Calculated properties

Q: What does DFT-r2SCAN give for hexagonal Zr$_{3}$NiIrAuAl$_{3}$ [P-6, no. 174]?
A: The ħω_p is 3.05 eV, the Fermi velocity v$_{F}$ (rms) is 5.00 ×10⁵ m/s, the product of electrical resistivity ρ and carrier mean free path λ is 27.6 ×10⁻¹⁶ Ω m², the lowest free-carrier plasma energy is 0.69 eV, the max. plasma freq. is 5.18 eV and the best-axis ρλ is 9.62 ×10⁻¹⁶ Ω m².

Task: estimate the DFT-r2SCAN result for tetragonal Nb-Ni-Ru compound Nb$_{6}$NiRu [I4/mmm, no. 139].
Answer: ħω_p 4.29 eV, Fermi velocity v$_{F}$ (rms) 3.14 ×10⁵ m/s, product of electrical resistivity ρ and carrier mean free path λ 10.4 ×10⁻¹⁶ Ω m², lowest free-carrier plasma energy 3.37 eV, max. plasma freq. 4.68 eV and best-axis ρλ 9.07 ×10⁻¹⁶ Ω m²

Q: What does DFT-r2SCAN give for cubic Ag$_{6}$MnGeS$_{8}$ [F-43m, no. 216]?
A: The ħω_p is 1.80 eV, the Fermi velocity v$_{F}$ (rms) is 2.34 ×10⁵ m/s, the product of electrical resistivity ρ and carrier mean free path λ is 37.7 ×10⁻¹⁶ Ω m² and the spin polarisation of the current is 43 %.

Task: estimate the DFT-r2SCAN result for Sr2Pt4SnGe3 [P-4m2].
Answer: ħω_p 4.71 eV, Fermi velocity v$_{F}$ (rms) 6.44 ×10⁵ m/s, product of electrical resistivity ρ and carrier mean free path λ 14.6 ×10⁻¹⁶ Ω m², lowest free-carrier plasma energy 2.77 eV, max. plasma freq. 5.43 eV and best-axis ρλ 10.8 ×10⁻¹⁶ Ω m²

Task: estimate the DFT-r2SCAN result for orthorhombic Ta-Cr-Ru compound Ta$_{6}$CrRu$_{5}$ [Cmmm, no. 65].
Answer: ħω_p 3.92 eV, Fermi velocity v$_{F}$ (rms) 3.21 ×10⁵ m/s, product of electrical resistivity ρ and carrier mean free path λ 11.8 ×10⁻¹⁶ Ω m², lowest free-carrier plasma energy 3.19 eV, max. plasma freq. 4.49 eV and best-axis ρλ 9.03 ×10⁻¹⁶ Ω m²

Task: estimate the DFT-r2SCAN result for tetragonal manganese arsenide (Mn$_{5}$As$_{4}$) [I4/m, no. 87].
Answer: ħω_p 2.46 eV, Fermi velocity v$_{F}$ (rms) 2.86 ×10⁵ m/s, product of electrical resistivity ρ and carrier mean free path λ 26.5 ×10⁻¹⁶ Ω m², lowest free-carrier plasma energy 1.67 eV, max. plasma freq. 3.55 eV and best-axis ρλ 13.8 ×10⁻¹⁶ Ω m²

Q: What does DFT-r2SCAN give for orthorhombic Ta-Nb-Al compound Ta$_{6}$NbAl [Cmmm, no. 65]?
A: The ħω_p is 3.80 eV, the Fermi velocity v$_{F}$ (rms) is 3.08 ×10⁵ m/s, the product of electrical resistivity ρ and carrier mean free path λ is 11.9 ×10⁻¹⁶ Ω m², the lowest free-carrier plasma energy is 3.17 eV, the max. plasma freq. is 4.59 eV and the best-axis ρλ is 8.38 ×10⁻¹⁶ Ω m².

Task: estimate the DFT-r2SCAN result for Zr2Pt2Zn3 [C2/m].
Answer: ħω_p 4.31 eV, Fermi velocity v$_{F}$ (rms) 5.13 ×10⁵ m/s, product of electrical resistivity ρ and carrier mean free path λ 14.8 ×10⁻¹⁶ Ω m², lowest free-carrier plasma energy 3.70 eV, max. plasma freq. 4.99 eV and best-axis ρλ 12.2 ×10⁻¹⁶ Ω m²

Q: What does DFT-r2SCAN give for Y2NiP2 [P63/mmc]?
A: The ħω_p is 2.66 eV, the Fermi velocity v$_{F}$ (rms) is 4.02 ×10⁵ m/s, the product of electrical resistivity ρ and carrier mean free path λ is 30.1 ×10⁻¹⁶ Ω m², the lowest free-carrier plasma energy is 1.63 eV, the max. plasma freq. is 3.04 eV and the best-axis ρλ is 22.9 ×10⁻¹⁶ Ω m².

Task: estimate the DFT-r2SCAN result for Ca4AgZn3 [R-3m].
Answer: ħω_p 5.03 eV, Fermi velocity v$_{F}$ (rms) 6.46 ×10⁵ m/s and product of electrical resistivity ρ and carrier mean free path λ 14.1 ×10⁻¹⁶ Ω m²

Q: What does DFT-r2SCAN give for tetragonal scandium magnesium phosphide (Sc$_{2}$MgP$_{2}$) [P4/mbm, no. 127]?
A: The ħω_p is 1.87 eV, the Fermi velocity v$_{F}$ (rms) is 4.64 ×10⁵ m/s, the product of electrical resistivity ρ and carrier mean free path λ is 67.6 ×10⁻¹⁶ Ω m², the lowest free-carrier plasma energy is 1.69 eV, the max. plasma freq. is 1.96 eV and the best-axis ρλ is 62.0 ×10⁻¹⁶ Ω m².

Q: What does DFT-r2SCAN give for tetragonal Hf-Ru-In compound Hf$_{2}$Ru$_{3}$In [P4/mmm, no. 123]?
A: The ħω_p is 4.52 eV, the Fermi velocity v$_{F}$ (rms) is 6.03 ×10⁵ m/s, the product of electrical resistivity ρ and carrier mean free path λ is 15.4 ×10⁻¹⁶ Ω m², the lowest free-carrier plasma energy is 4.51 eV, the max. plasma freq. is 4.52 eV and the best-axis ρλ is 13.9 ×10⁻¹⁶ Ω m².

Q: What does DFT-r2SCAN give for tetragonal barium palladium platinum germanide (BaPdPtGe$_{2}$) [I-4m2, no. 119]?
A: The ħω_p is 4.61 eV, the Fermi velocity v$_{F}$ (rms) is 5.85 ×10⁵ m/s, the product of electrical resistivity ρ and carrier mean free path λ is 14.3 ×10⁻¹⁶ Ω m², the lowest free-carrier plasma energy is 3.47 eV, the max. plasma freq. is 5.08 eV and the best-axis ρλ is 11.2 ×10⁻¹⁶ Ω m².

Task: estimate the DFT-r2SCAN result for Co7Pt [Fm-3m].
Answer: ħω_p 6.14 eV, Fermi velocity v$_{F}$ (rms) 4.52 ×10⁵ m/s, product of electrical resistivity ρ and carrier mean free path λ 8.68 ×10⁻¹⁶ Ω m² and spin polarisation of the current 53 %

Q: What does DFT-r2SCAN give for tetragonal V-Rh-Al compound VRh$_{4}$Al$_{5}$ [P4/mmm, no. 123]?
A: The ħω_p is 3.17 eV, the Fermi velocity v$_{F}$ (rms) is 4.06 ×10⁵ m/s, the product of electrical resistivity ρ and carrier mean free path λ is 22.0 ×10⁻¹⁶ Ω m², the lowest free-carrier plasma energy is 2.07 eV, the max. plasma freq. is 3.60 eV and the best-axis ρλ is 16.5 ×10⁻¹⁶ Ω m².

Q: What does DFT-r2SCAN give for cubic yttrium rhodium antimonide (Y$_{4}$Rh$_{7}$Sb$_{6}$) [Im-3m, no. 229]?
A: The ħω_p is 2.54 eV, the Fermi velocity v$_{F}$ (rms) is 3.26 ×10⁵ m/s and the product of electrical resistivity ρ and carrier mean free path λ is 25.3 ×10⁻¹⁶ Ω m².